Computed values

compound, space group, functional, result
Zn4BiTeSBr, I-4m2, GGA-PBEsol, unit cell volume (16 atoms) 363.4 Å³
Cu5In, "P-62m, No. 189", AM05, volume of the unit cell (Z = 1) 77.08 Å³
NNbO2Sr, "I4cm, No. 108", HSE, unit-cell volume (Z = 4) 267.2 Å³
Si7Ge, P-43m, GGA-PBE, unit cell volume 167.1 Å³; number of formula units Z 1; volume per atom 20.89 Å³